Computed values

Au<sub>5</sub>In<sub>2</sub> (Cccm, no. 66) by DFT (PBEsol) → cell volume (Z = 4) 523.4 Å³
hexagonal MnO<sub>3</sub>Y (P6<sub>3</sub>cm, no. 185) by r2SCANh → conventional cell volume (Z = 6) 369.3 Å³
GeSi<sub>2</sub>Sn<sub>2</sub> (Cm, no. 8) by DFT (PBEsol) → volume of the unit cell 515.2 Å³, number of formula units Z 4, volume per atom 25.76 Å³
SnMgSe2 (R-3m) by DFT (PBEsol) → conventional cell volume (hexagonal axes, Z = 3) 283.4 Å³
Co<sub>2</sub>PdSc<sub>3</sub> (P4/mmm, no. 123) by SevenNet-0 (machine-learned potential) → unit cell volume 97.51 Å³, number of atoms in the cell 6
ScMn6Ga2Ge4 (P6/mmm) by DFT (r2SCAN) → unit-cell volume 187.1 Å³, number of formula units Z 1, volume per atom 14.39 Å³
AgBiOSe (P4/nmm) by r2SCAN+D3(BJ)-ATM → volume of the conventional unit cell (8 atoms) 150.4 Å³
Mg3Cd2ZnS6 (P-4m2) by DFT (PBEsol) → unit cell volume (12 atoms) 271.4 Å³, volume per atom 22.62 Å³
rock-salt InAs (Fm-3m) by GFN1-xTB (tight binding) → cell volume V (Z = 4) 155.8 Å³, volume per atom 19.48 Å³
Ba<sub>2</sub>GeHg (Fm-3m, no. 225) by r2SCAN+rVV10 → cell volume 539.2 Å³, number of formula units Z 4, volume per atom 33.70 Å³
Ge<sub>2</sub>N<sub>2</sub>O (Cmc2<sub>1</sub>, no. 36) by MACE-MPA-0 (machine-learned potential) → cell volume (Z = 4) 283.1 Å³
CuIr (P4/nmm, no. 129) by DFT-LDA → unit cell volume 49.88 Å³, number of atoms in the cell 4
Sr2TiMnO6 (P4/mmm) by DFT-LDA (remark: not the ground state) → unit cell volume (Z = 1) 110.2 Å³
Cl<sub>2</sub>Fr<sub>4</sub>O (I4/mmm, no. 139) by PET-MAD-S 1.6 (machine-learned potential) → unit cell volume (14 atoms) 587.9 Å³
HfN<sub>3</sub>Nb<sub>2</sub> (I4/mmm, no. 139) by optB88-vdW → unit-cell volume (Z = 2) 136.3 Å³
Ni2Co5Pt3 (P3m1) by EAM (force field) → unit cell volume 124.5 Å³, number of formula units Z 1
AlPtSc (P-62m, no. 189) by DFT (r2SCAN) → volume of the conventional unit cell 157.8 Å³, number of atoms in the cell 9
AgLaSb (P6<sub>3</sub>/mmc, no. 194) by hybrid DFT (HSE06) → volume of the conventional unit cell 325.4 Å³, number of formula units Z 4
SeTe<sub>3</sub>Zr<sub>2</sub> (P3m1, no. 156) by DFT-LDA → conventional cell volume (6 atoms) 162.0 Å³
Au4CuGaAs (P4/mmm) by r2SCAN+SOC → unit cell volume 122.3 Å³, number of formula units Z 1, volume per atom 17.47 Å³
FeO<sub>6</sub>RuSb (P4<sub>2</sub>nm, no. 102) by r2SCAN+U → unit-cell volume 196.9 Å³, number of atoms in the cell 18
B19 IrMo by DFT (r2SCAN) → unit cell volume (Z = 2) 59.17 Å³
Ca6MgCd3Al2 (I4mm) by SOGGA → unit cell volume (24 atoms) 634.4 Å³
Al3PAs2 (P3m1) by PET-OMat-S+D3(BJ) (machine-learned potential) → cell volume V 131.4 Å³, number of formula units Z 1